Calculated properties

According to DFT-PBEsol, rhombohedral Ti2VTa2C5 (#166) (-0.75% biaxial strain in the (0001) plane) has a theoretical Eg of 0.0 eV.